SevenNet-0+D3(BJ) (machine-learned potential) gives CH3N3O2S (P-1) (remark: doubtful: it relaxed to a cell whose proportions differ from the given one's by over 8%) a cell volume V (Z = 2) of 217.3 Å³. DFT (r2SCAN) predicts that KCuZnF6 (R-3m, no. 166) has a cell volume V (hexagonal axes) of 716.0 Å³ and a number of formula units Z of 6. DFT (LDA) gives BaMgO2 (P4/nmm, no. 129) a cell volume V of 116.4 Å³ and a number of formula units Z of 2. MACE-MPA-0 (machine-learned potential) predicts that anatase-type SnO2 (I41/amd) has a cell volume V (Z = 4) of 169.4 Å³ and a volume per atom of 14.12 Å³. MACE-MPA-0 (machine-learned potential) predicts that Rh3AgCu2Al2 (Pmmm, no. 47) has a cell volume V of 110.4 Å³ and a number of atoms in the cell of 8. hybrid DFT (HSE06) predicts that BaAg2Si2 (I4/mmm, no. 139) has a cell volume V (Z = 2) of 218.4 Å³ and a volume per atom of 21.84 Å³. EAM (force field) gives Au (Im-3m) a cell volume V of 34.51 Å³ and a number of atoms in the cell of 2. DFT (r2SCAN) gives MoCo3Si2Ge2 (P1, no. 1) a cell volume V of 99.92 Å³, a number of atoms in the cell of 8 and a volume per atom of 12.49 Å³. DFT (LDA) gives NiPdSi4 (P4/mmm, no. 123) a cell volume V (6 atoms) of 85.02 Å³. r2SCAN+D4 predicts that C6Al2Cl10N2S4 (P-1) has a cell volume V (Z = 1) of 527.9 Å³. SevenNet-0 (machine-learned potential) predicts that K2B4BiPO12 (P-1, no. 2) has a cell volume V of 247.3 Å³ and a number of atoms in the cell of 20. DFT (r2SCAN) predicts that Heusler LuPd2In has a cell volume V (Z = 4) of 295.8 Å³. DFT-PBEsol predicts that W3Ni (Pm-3m) has a cell volume V (Z = 1) of 57.68 Å³. DFT-PBEsol predicts that BaPtO3 (P63mc, no. 186) has a cell volume V (10 atoms) of 154.2 Å³. r2SCAN+D4 predicts that CdXe2Br2 (R-3m, no. 166) has a cell volume V (hexagonal axes, 15 atoms) of 596.7 Å³. DFT (r2SCAN) predicts that PtSi3P4 (I-42m) has a cell volume V (16 atoms) of 291.7 Å³ and a volume per atom of 18.23 Å³. SG4 gives Ru6In5Sn (Cmmm, no. 65) a cell volume V (Z = 2) of 388.3 Å³ and a volume per atom of 16.18 Å³. DFT-PBE gives CsSrBr3 (P1, no. 1) a cell volume V of 219.0 Å³ and a number of atoms in the cell of 5. HISS predicts that YMoGe (P4/nmm) (remark: doubtful) has a cell volume V (6 atoms) of 117.7 Å³. PET-OMat-S (machine-learned potential) predicts that Cu2CoSnSe4 (Fmm2, no. 42) has a cell volume V of 743.4 Å³ and a number of formula units Z of 4. SevenNet-l3i5 (machine-learned potential) gives ordered In0.25Ga0.75P (Cm, no. 8) a cell volume V (16 atoms) of 356.1 Å³ and a volume per atom of 22.25 Å³. DFT (LDA) gives TaGe (P63/mmc) (remark: doubtful) a cell volume V of 84.18 Å³, a number of atoms in the cell of 4 and a volume per atom of 21.05 Å³. MACE-MPA-0 (machine-learned potential) gives L12 NbCo3 a cell volume V (Z = 1) of 48.65 Å³. DFT-PBEsol predicts that AlB2-type YB2 has a cell volume V of 35.47 Å³, a number of atoms in the cell of 3 and a volume per atom of 11.82 Å³. DFT (r2SCAN) gives MgBeSi (P4/nmm) a cell volume V of 89.28 Å³ and a number of atoms in the cell of 6. DFT (r2SCAN) gives FePd2Au2 (I4/mmm) a cell volume V (Z = 2) of 156.1 Å³ and a volume per atom of 15.61 Å³. PET-MAD-S 1.6 (machine-learned potential) predicts that Pb3O4 (Pbam, no. 55) has a cell volume V of 237.6 Å³ and a number of atoms in the cell of 14. r2SCAN+rVV10 predicts that Heusler Co2FeGa has a cell volume V (16 atoms) of 180.6 Å³. DFT-PBEsol predicts that Ni4GeSi3 (Pm, no. 6) has a cell volume V of 97.17 Å³, a number of formula units Z of 1 and a volume per atom of 12.15 Å³. MACE-MPA-0 (machine-learned potential) gives rock-salt PbSe a cell volume V of 241.7 Å³, a number of atoms in the cell of 8 and a volume per atom of 30.22 Å³. hybrid DFT (HSE06) predicts that Mg2AuGaS4 (I-42m) has a cell volume V of 350.3 Å³ and a number of atoms in the cell of 16. DFT (r2SCAN) predicts that ScGaO2 (Cmcm, no. 63) has a cell volume V (Z = 4) of 214.2 Å³ and a volume per atom of 13.39 Å³.